Computed values

DFT-HSE06 run on hexagonal AlTaHf (P63/mmc, no. 194), using the HfZrAl cell parameters finished: arithmetic mean of the Voigt and Reuss shear moduli = 61.50 GPa, VRH-averaged elastic modulus E = 153.3 GPa, elastic stiffness c11 = 197.9 GPa, elastic stiffness c12 = 89.45 GPa, elastic stiffness c13 = 28.10 GPa, elastic stiffness c33 = 221.3 GPa
MACE-MPA-0 (machine-learned potential) run on orthorhombic InAl2Ir3Ru3Zr3 (Imm2, no. 44) finished: arithmetic mean of the Voigt and Reuss shear moduli = 82.31 GPa, VRH-averaged elastic modulus E = 218.2 GPa, largest normal-mode wavenumber at the simulation cell's Brillouin-zone center = 288.7 1/cm, enthalpy of mixing ΔH_mix from the F-43m end members ZrRuIrAl and ZrRuIrIn = 6.185 meV/atom, Poisson's ratio (Hill) = 0.325, speed of sound (longitudinal, polycrystalline) = 5.307 km s⁻¹
PET-OMat-S (machine-learned potential) run on Co15AgSn4 (P4/mmm) finished: arithmetic mean of the Voigt and Reuss shear moduli = 49.18 GPa, VRH-averaged elastic modulus E = 132.5 GPa, elastic stiffness c11 = 180.1 GPa, elastic stiffness c12 = 125.9 GPa, elastic stiffness c13 = 126.4 GPa, elastic stiffness c33 = 179.1 GPa
MACE-MPA-0 (machine-learned potential) run on orthorhombic Ru3Co3Mo4Nb2 (Pmm2, no. 25), m/n superlattice, m = 1, n = 1 finished: arithmetic mean of the Voigt and Reuss shear moduli = 44.89 GPa, VRH-averaged elastic modulus E = 126.5 GPa, Poisson's ratio (Hill) = 0.408, speed of sound (longitudinal, polycrystalline) = 5.371 km s⁻¹, polycrystalline transverse sound velocity = 2.115 km s⁻¹, Debye temperature from elastic constants = 292.8 K
EAM (force field) run on orthorhombic AlCuW (Imma, no. 74) finished: arithmetic mean of the Voigt and Reuss shear moduli = 59.33 GPa, VRH-averaged elastic modulus E = 159.6 GPa, Poisson's ratio (Hill) = 0.345, speed of sound (longitudinal, polycrystalline) = 4.907 km s⁻¹, polycrystalline transverse sound velocity = 2.389 km s⁻¹, Debye temperature from elastic constants = 326.9 K
PET-MAD-S 1.6 (machine-learned potential) run on rhombohedral SnAu2Mg4 (R-3m, no. 166) finished: arithmetic mean of the Voigt and Reuss shear moduli = 20.49 GPa, VRH-averaged elastic modulus E = 55.38 GPa, elastic stiffness c11 = 102.0 GPa, elastic stiffness c12 = 60.43 GPa, elastic stiffness c13 = 41.78 GPa, elastic stiffness c33 = 78.94 GPa
PET-MAD-S 1.6 (machine-learned potential) run on In2GaAsSb2 (P-4m2) finished: arithmetic mean of the Voigt and Reuss shear moduli = 24.63 GPa, VRH-averaged elastic modulus E = 63.15 GPa, elastic stiffness c11 = 85.19 GPa, elastic stiffness c12 = 20.95 GPa, elastic stiffness c13 = 37.93 GPa, elastic stiffness c33 = 70.75 GPa
DFT-PBEsol run on Bi3O4Br (P4/mmm) finished: arithmetic mean of the Voigt and Reuss shear moduli = 34.89 GPa, VRH-averaged elastic modulus E = 89.29 GPa, elastic stiffness c11 = 148.2 GPa, elastic stiffness c12 = 83.58 GPa, elastic stiffness c13 = 32.70 GPa
DFT-PBEsol run on Fe3RuSi4 (Im-3m) finished: arithmetic mean of the Voigt and Reuss shear moduli = 115.6 GPa, VRH-averaged elastic modulus E = 302.2 GPa, largest normal-mode wavenumber at the simulation cell's Brillouin-zone center = 418.5 1/cm, enthalpy of mixing ΔH_mix from the Pm-3m end members FeSi and RuSi = 56.48 meV/atom, Poisson's ratio (Hill) = 0.307, speed of sound (longitudinal, polycrystalline) = 7.546 km s⁻¹
EAM (force field) run on Ta5Cu (Cmmm) finished: arithmetic mean of the Voigt and Reuss shear moduli = 54.83 GPa, VRH-averaged elastic modulus E = 147.4 GPa, Poisson's ratio (Hill) = 0.344, speed of sound (longitudinal, polycrystalline) = 3.833 km s⁻¹, polycrystalline transverse sound velocity = 1.868 km s⁻¹, Debye temperature from elastic constants = 242.7 K
PET-MAD-S 1.6 (machine-learned potential) run on cubic Sc4Po3Te (Pm-3m, no. 221) finished: arithmetic mean of the Voigt and Reuss shear moduli = 23.00 GPa, VRH-averaged elastic modulus E = 60.96 GPa, elastic stiffness c11 = 139.8 GPa, elastic stiffness c12 = 17.31 GPa, elastic stiffness c44 = 10.24 GPa, Poisson's ratio (Hill) = 0.325
DFT-PBEsol run on monoclinic HfMgNa2Te4 (P2/m, no. 10) finished: arithmetic mean of the Voigt and Reuss shear moduli = 19.10 GPa, VRH-averaged elastic modulus E = 48.18 GPa, Poisson's ratio (Hill) = 0.261, speed of sound (longitudinal, polycrystalline) = 3.248 km s⁻¹, polycrystalline transverse sound velocity = 1.847 km s⁻¹
PET-OMAD-S (machine-learned potential) run on trigonal InLaGe (P3m1, no. 156) finished: arithmetic mean of the Voigt and Reuss shear moduli = 17.71 GPa, VRH-averaged elastic modulus E = 47.43 GPa, elastic stiffness c11 = 92.12 GPa, elastic stiffness c12 = 31.49 GPa, elastic stiffness c13 = 49.14 GPa, elastic stiffness c33 = 45.47 GPa
r²SCAN+D3(BJ) run on trigonal ordered HfS0.5Te1.5 (P-3m1, no. 164) finished: arithmetic mean of the Voigt and Reuss shear moduli = 19.24 GPa, VRH-averaged elastic modulus E = 46.75 GPa, elastic stiffness c11 = 88.39 GPa, elastic stiffness c12 = 16.09 GPa, elastic stiffness c13 = 8.88 GPa, elastic stiffness c33 = 31.85 GPa
PET-OMat-S (machine-learned potential) run on orthorhombic Mo2Nb3HfGe4 (Amm2, no. 38) finished: arithmetic mean of the Voigt and Reuss shear moduli = 87.38 GPa, VRH-averaged elastic modulus E = 224.4 GPa, Poisson's ratio (Hill) = 0.284, speed of sound (longitudinal, polycrystalline) = 5.583 km s⁻¹, polycrystalline transverse sound velocity = 3.065 km s⁻¹, Debye temperature from elastic constants = 397.4 K
PET-OMat-S (machine-learned potential) run on hexagonal Co6TaSi6 (P6/mmm, no. 191) finished: arithmetic mean of the Voigt and Reuss shear moduli = 130.9 GPa, VRH-averaged elastic modulus E = 325.4 GPa, elastic stiffness c11 = 363.2 GPa, elastic stiffness c12 = 100.2 GPa, elastic stiffness c13 = 126.8 GPa, elastic stiffness c33 = 493.6 GPa
DFT-PBEsol run on RbCdSbCl6 (P312) finished: arithmetic mean of the Voigt and Reuss shear moduli = 5.04 GPa, VRH-averaged elastic modulus E = 13.53 GPa, elastic stiffness c11 = 28.43 GPa, elastic stiffness c12 = 17.54 GPa, elastic stiffness c13 = 10.66 GPa, elastic stiffness c33 = 12.69 GPa
DFT-PBEsol run on monoclinic PbCdAsP (Cc, no. 9) finished: arithmetic mean of the Voigt and Reuss shear moduli = 21.57 GPa, VRH-averaged elastic modulus E = 56.92 GPa, Poisson's ratio (Hill) = 0.319, speed of sound (longitudinal, polycrystalline) = 3.584 km s⁻¹, polycrystalline transverse sound velocity = 1.846 km s⁻¹, Debye temperature from elastic constants = 202.9 K
SevenNet-l3i5 (machine-learned potential) run on SrCaZn4Bi4 (C2/m) finished: arithmetic mean of the Voigt and Reuss shear moduli = 7.35 GPa, VRH-averaged elastic modulus E = 20.53 GPa, largest normal-mode wavenumber at the simulation cell's Brillouin-zone center = 123.8 1/cm, enthalpy of mixing ΔH_mix from the P-3m1 end members CaZn2Bi2 and SrZn2Bi2 = 1.920 meV/atom, Poisson's ratio (Hill) = 0.396, speed of sound (longitudinal, polycrystalline) = 2.482 km s⁻¹
MACE-MPA-0+D3(BJ) (machine-learned potential) run on CaZrP2O8 (C2/m) finished: arithmetic mean of the Voigt and Reuss shear moduli = 44.24 GPa, VRH-averaged elastic modulus E = 107.3 GPa, Poisson's ratio (Hill) = 0.213, speed of sound (longitudinal, polycrystalline) = 6.027 km s⁻¹, polycrystalline transverse sound velocity = 3.639 km s⁻¹, Debye temperature from elastic constants = 505.4 K
PET-OMat-S (machine-learned potential) run on cubic Pt2Nb (Fd-3m, no. 227) finished: arithmetic mean of the Voigt and Reuss shear moduli = 102.4 GPa, VRH-averaged elastic modulus E = 268.0 GPa, elastic stiffness c11 = 326.2 GPa, elastic stiffness c12 = 187.4 GPa, elastic stiffness c44 = 132.9 GPa, Poisson's ratio (Hill) = 0.309
PET-OMAD-S (machine-learned potential) run on GaAlTe3 (R3c) finished: arithmetic mean of the Voigt and Reuss shear moduli = 14.55 GPa, VRH-averaged elastic modulus E = 40.18 GPa, elastic stiffness c11 = 86.34 GPa, elastic stiffness c12 = 47.87 GPa, elastic stiffness c13 = 38.04 GPa, elastic stiffness c33 = 85.40 GPa
MACE-MPA-0 (machine-learned potential) run on trigonal Cu9Au2Ga (P-3m1, no. 164) finished: arithmetic mean of the Voigt and Reuss shear moduli = 41.54 GPa, VRH-averaged elastic modulus E = 112.7 GPa, elastic stiffness c11 = 203.6 GPa, elastic stiffness c12 = 100.7 GPa, elastic stiffness c13 = 87.40 GPa, elastic stiffness c33 = 214.6 GPa
PET-OMat-S (machine-learned potential) run on tetragonal Al4NiCr3 (P4/mmm, no. 123) finished: arithmetic mean of the Voigt and Reuss shear moduli = 71.69 GPa, VRH-averaged elastic modulus E = 179.6 GPa, elastic stiffness c11 = 180.4 GPa, elastic stiffness c12 = 81.91 GPa, elastic stiffness c13 = 100.6 GPa, elastic stiffness c33 = 161.8 GPa
EAM (force field) run on Mo8Pd (I4/mmm) finished: arithmetic mean of the Voigt and Reuss shear moduli = 112.4 GPa, VRH-averaged elastic modulus E = 291.5 GPa, elastic stiffness c11 = 391.1 GPa, elastic stiffness c12 = 164.7 GPa, elastic stiffness c13 = 159.0 GPa, elastic stiffness c33 = 408.1 GPa
SevenNet-0 (machine-learned potential) run on monoclinic ordered Cd0.25Hg0.25Zn0.5Te (Cm, no. 8) finished: arithmetic mean of the Voigt and Reuss shear moduli = 11.65 GPa, VRH-averaged elastic modulus E = 31.67 GPa, largest normal-mode wavenumber at the simulation cell's Brillouin-zone center = 157.4 1/cm, enthalpy of mixing ΔH_mix from the Cm end members HgZnTe2 and CdZnTe2 = 0.380 meV/atom, Poisson's ratio (Hill) = 0.359, speed of sound (longitudinal, polycrystalline) = 2.967 km s⁻¹
MACE-MPA-0 (machine-learned potential) run on Ag (elemental silver) finished: arithmetic mean of the Voigt and Reuss shear moduli = 26.23 GPa, VRH-averaged elastic modulus E = 71.14 GPa, elastic stiffness c11 = 100.3 GPa, elastic stiffness c12 = 73.50 GPa, elastic stiffness c44 = 40.98 GPa, Poisson's ratio (Hill) = 0.356 [lab value: shear modulus 30 GPa (polycrystal, annealed, commercial purity), Young's modulus 80 GPa (fcc), C11 124 GPa (fcc, 298 K), C12 93.4 GPa (single crystal, 293 K), C44 46.12 GPa (single crystal, 293 K, adiabatic), Poisson's ratio 0.37 (fcc, annealed)]
SevenNet-0 (machine-learned potential) run on cubic Al2Ti6C (Fm-3m, no. 225) finished: arithmetic mean of the Voigt and Reuss shear moduli = 24.53 GPa, VRH-averaged elastic modulus E = 69.07 GPa, Poisson's ratio (Hill) = 0.407, speed of sound (longitudinal, polycrystalline) = 6.120 km s⁻¹, polycrystalline transverse sound velocity = 2.418 km s⁻¹, Debye temperature from elastic constants = 327.0 K
DFT-PBEsol run on monoclinic Sr4SbAs3H4 (Cm, no. 8) finished: arithmetic mean of the Voigt and Reuss shear moduli = 20.31 GPa, VRH-averaged elastic modulus E = 50.99 GPa, largest normal-mode wavenumber at the simulation cell's Brillouin-zone center = 1862 1/cm, enthalpy of mixing ΔH_mix from the P21/m end members SrAsH and SrSbH = 11.40 meV/atom, Poisson's ratio (Hill) = 0.255, speed of sound (longitudinal, polycrystalline) = 3.771 km s⁻¹
DFT-PBEsol run on BNbO4 (I-4) finished: arithmetic mean of the Voigt and Reuss shear moduli = 34.88 GPa, VRH-averaged elastic modulus E = 95.65 GPa, elastic stiffness c11 = 175.8 GPa, elastic stiffness c12 = 85.98 GPa, elastic stiffness c13 = 108.3 GPa
SevenNet-l3i5 (machine-learned potential) run on trigonal AlY3Mg2 (P-3m1, no. 164) finished: arithmetic mean of the Voigt and Reuss shear moduli = 15.42 GPa, VRH-averaged elastic modulus E = 41.85 GPa, elastic stiffness c11 = 79.46 GPa, elastic stiffness c12 = 38.38 GPa, elastic stiffness c13 = 28.58 GPa, elastic stiffness c33 = 88.72 GPa
GFN1-xTB (tight binding) run on orthorhombic ordered In0.25Ga0.5Al0.25P0.5As0.5 (Fmm2, no. 42) finished: arithmetic mean of the Voigt and Reuss shear moduli = 30.57 GPa, VRH-averaged elastic modulus E = 79.70 GPa, Poisson's ratio (Hill) = 0.303, Vickers hardness H_V from an empirical formula = 4.616 GPa, speed of sound (longitudinal, polycrystalline) = 4.949 km s⁻¹, polycrystalline transverse sound velocity = 2.629 km s⁻¹